Simulation summary

Co3Si (P63/mmc), substitutional In impurity at the Co site (In_Co), 1 in 18 / DFT-LDA / near-Fermi-level density of states (DOS, window half-width ≈ 0.4 eV) 1.362 states/eV per atom